First-principles data

Crystal & Symmetry & Theory & Result \\
\hline
Al₂₀Ti₃₆N₂₁ & P3m1, no. 156 & DFT-r2SCAN & total magnetization 0.00 μB per formula unit \\
ScTeO₄H & P2₁/m, no. 11 & vdW-DF-cx & total spin moment per formula unit 0.00 μB \\
CrPdAs & Pnma & DFT (LDA) & total magnetic moment per formula unit 3.02 μB \\
Sn₂Pd₃Sb & Cmcm, no. 63 & r2SCAN+rVV10 & magnetic moment per formula unit 0.00 μB \\